Compound & Space group & Method & Upper-bound estimate of the polarization reversal barrier E_b [meV atom⁻¹] & Upper bound on the polar well depth [meV atom⁻¹] & Upper bound on the ideal switching field [MV/cm] & Total-energy difference E(nonpolar reference) − E(polar) [meV atom⁻¹] \\
\hline
SiO2 & Cc & r²SCAN & 425 & 136 & 627 & 136 \\
N2OSrW & P1 & r²SCAN & 214 & 214 & 252 & 214 \\
calcium oxide CaO3 & Aea2 & r²SCAN & 374 & 256 & 211 & 374 \\
BS6Sc3 & Cmc21 & r²SCAN & 251 & 189 & 529 & 189 \\